{"formula": "TaAs₂(201̄)/Ba₂HfS₄(001) stack", "xc": "r2SCAN+rVV10 with HSE06 band edges", "remark": "this method failed a lab check: a barrier's change between two metals on one substrate", "electron barrier [eV]": 0.167, "hole barrier [eV]": 1.46}
{"formula": "La₆Co₁₃Bi(001) surface", "sg": "#140", "xc": "r2SCAN", "work function [eV]": 3.5}
{"formula": "NdSb₂", "sg": "#64", "xc": "r2SCAN+rVV10", "absorption of a small sphere in water (400 to 700 nm) [μm²/μm³]": 16, "absorption of a small sphere in water (700 to 1350 nm) [μm²/μm³]": 6.1}
{"formula": "non-crystalline Hf₀.₅₇Al₀.₄₃OxNy (N/(N+O) = 0.5)", "xc": "r2SCAN+rVV10", "remark": "a learned potential made the glass", "harmonic heat capacity (100 K) [J/(g K)]": 0.122, "harmonic heat capacity (150 K) [J/(g K)]": 0.187, "harmonic heat capacity (200 K) [J/(g K)]": 0.241, "harmonic heat capacity (250 K) [J/(g K)]": 0.284, "harmonic heat capacity (300 K) [J/(g K)]": 0.318, "harmonic heat capacity (400 K) [J/(g K)]": 0.362}
{"formula": "GdPt₂In", "sg": "#194", "xc": "r2SCAN", "width of hyperbolic range [eV]": 0.00, "mean interband ε2 from 800 to 2500 nm": 36}
{"formula": "BaNb₈O₁₄(100) surface", "sg": "#55", "case": "outermost layer 3 O, subsurface O, from the bulk band edges", "xc": "HSE06", "surface ionization energy [eV]": 6.1}
{"formula": "CsCl-type ZrZn", "case": "electrons in the conduction band", "xc": "r2SCAN + SOC", "remark": "The undoped crystal's own electrons and holes change the coefficient by 10 μV/K or more up to 10²⁰ per cm³ at 300 K, up to 10²¹ at 600 K and up to 10²¹ at 900 K, and the second set's often at heavier doping and lower temperature too. Those values, of which some even have their sign reversed, hang on the overlap, and on giving electrons and holes the same relaxation time. HSE06 gives these bands no gap", "Seebeck coefficient at 600 K (doping 1e+18 per cm³) [μV/K]": 13, "Seebeck coefficient at 600 K (doping 1e+19 per cm³) [μV/K]": 13, "Seebeck coefficient at 600 K (doping 1e+20 per cm³) [μV/K]": 6, "Seebeck coefficient at 600 K (doping 1e+21 per cm³) [μV/K]": -50}
{"formula": "LiMo₂O₄", "sg": "#15", "xc": "r2SCAN+U", "energy above hull [meV/atom]": 33, "density [g/cm³]": 5.24}
{"formula": "InGa₂N₃", "sg": "#36", "case": "point defect Mg_Ga", "xc": "r2SCAN with HSE06 band edges", "remark": "further charges may be stable", "unpaired electrons (charge 0)": 1, "unpaired electrons (charge -1)": 0.00}
{"formula": "RbZr2(AsO4)3", "sg": "R-3c", "xc": "r2SCAN", "elastic constant (C11) [GPa]": 134, "elastic constant (C12) [GPa]": 70.2, "elastic constant (C13) [GPa]": 88.2, "elastic constant (C33) [GPa]": 157, "elastic constant (C44) [GPa]": 60.6, "elastic constant (C14) [GPa]": -13.4}
{"formula": "ordered TlBr₀.₈I₀.₂", "sg": "#12", "case": "(001) plane strained biaxially by -1.5%", "xc": "HSE06", "computed band gap [eV]": 2.7}
{"formula": "K₂LiSbI₆", "sg": "#146", "xc": "r2SCAN+rVV10", "mean Bader basin volume (K) [Å³]": 24.2, "mean Bader basin volume (Li) [Å³]": 4.3, "mean Bader basin volume (Sb) [Å³]": 22.9, "mean Bader basin volume (I) [Å³]": 53.0}
{"formula": "ordered Hg₀.₂₅Zn₀.₇₅Te", "sg": "#31", "xc": "r2SCAN+rVV10 and r2SCAN", "largest longitudinal e [C/m²]": 0.06, "largest longitudinal d [pC/N]": 1.1, "largest shear d [pC/N]": 2.3, "size of hydrostatic d [pC/N]": 1.0, "largest longitudinal g [mV m/N]": 10.2, "largest thickness coupling k2 [%]": 0.0}
{"formula": "NiAu₂F₈", "sg": "#14", "case": "for T = 300 K", "xc": "r2SCAN+U", "frequency below which heat is carried (50%) [cm-1]": 34, "frequency below which heat is carried (90%) [cm-1]": 117}
{"formula": "Ba8NiAu2", "sg": "C2/m", "xc": "r2SCAN", "site moments (Ni) [μB]": -0.09}
{"formula": "h-BN", "sg": "#194", "case": "Mg_B-V_B associate", "xc": "r2SCAN", "remark": "Mg_B–v_B(0) can rearrange into a lower defect; Mg_B–v_B(0) has rearranged away from the named sites; Mg_B–v_B(-1) has rearranged away from the named sites; Mg_B–v_B can rearrange into a lower defect", "transition level above valence band (0/-1) [eV]": 2.60}
{"formula": "Ag₅CuSe₄", "sg": "#71", "xc": "r2SCAN", "interband ε2 (3 eV)": 10, "interband ε2 (5 eV)": 7.2}
{"formula": "BaScO₃", "sg": "#221", "xc": "r2SCAN", "states at the Fermi level per eV per atom of its element (Ba 5d)": 0.073, "states at the Fermi level per eV per atom of its element (Sc 3d)": 0.060, "states at the Fermi level per eV per atom of its element (O 2p)": 1.07}
{"formula": "ZrTe₀.₄₈₁S₁.₅₁₉", "sg": "#164", "case": "random substitutional alloy", "xc": "r2SCAN+rVV10", "mixing energy [meV/atom]": 18.0, "interaction parameter [eV per shared site]": 0.148, "density [g/cm³]": 4.36, "volume above Vegard's law [%]": 3.7}
{"formula": "Cu₂Nb₄O₁₁", "sg": "#4", "case": "temperature: 300", "xc": "HSE06", "lattice thermal conductivity along c at 300 K by the Boltzmann equation in HSE06 [W/(m K)]": 2.62}
{"formula": "Fe₂Co₃Ga", "sg": "#164", "xc": "r2SCAN", "lattice constant a [Å]": 4.011, "lattice constant c [Å]": 9.837, "density [g/cm³]": 8.679, "mean distance to the nearest neighbour [Å]": 2.436, "shortest distance between two atoms [Å]": 2.415}
{"formula": "PrCuSb2", "sg": "P4/nmm", "xc": "r2SCAN", "mean interband ε2 from 800 to 2500 nm": 18}
{"formula": "C₁₀H₄CuN₅O₂", "sg": "#2", "xc": "r2SCAN+rVV10", "computed band gap [eV]": 1.0}
{"formula": "Zr₂MoCN", "sg": "#5", "xc": "PBEsol", "bulk modulus [GPa]": 238}